{"formula": "CaGaSiH", "sg": "P3m1", "case": "-3% biaxial strain in the (0001) plane", "xc": "DFT-PBEsol", "elastic stiffness c33 [GPa]": 78.79, "elastic stiffness c44 [GPa]": 44.49, "energy difference ΔE with respect to the unstrained lattice [meV atom⁻¹]": 19.84, "Poisson's ratio (Voigt–Reuss–Hill average)": 0.223, "polycrystalline longitudinal elastic wave velocity v_l [km s⁻¹]": 6.132, "polycrystalline transverse sound velocity [km s⁻¹]": 3.662}
{"formula": "monoclinic MnFeCl4", "sg": "C2/m, monoclinic", "case": "2D form, 1L", "xc": "rVV10", "cleaving energy [J/m^2]": 0.26}